r2SCAN+rVV10 predicts that a (11$\bar{2}$0)-oriented surface of Al$_2$SbAs (R3m, rhombohedral) has a surface ionization potential (IP) of 5.16 eV.